Calculated properties

formula  space group  method  result
Na2TlCl3  Immm  MACE-MPA-0 (machine-learned potential)  unit cell volume (12 atoms) 334.9 Å³; volume per atom 27.91 Å³
ZrTiGe2  P-6m2  LDA  unit cell volume 71.76 Å³; number of formula units Z 1
RbOH·H2O  Cm  r2SCAN  cell volume V 139.9 Å³; number of formula units Z 2; volume per atom 11.66 Å³
La2TiMn3B4  C222  PBEsol  unit-cell volume 279.7 Å³; number of atoms in the cell 20
In2GaSb3  I-4m2  PBEsol  unit-cell volume (12 atoms) 390.8 Å³
wurtzite zinc sulfide  -  MACE-MPA-0 (machine-learned potential)  unit cell volume 81.09 Å³; number of atoms in the cell 4
Ba2CdAs2  Pm  r2SCAN  conventional cell volume 1453 Å³; number of atoms in the cell 45
Mg2SnSiN4  I-42m  r2SCAN  unit cell volume (16 atoms) 192.9 Å³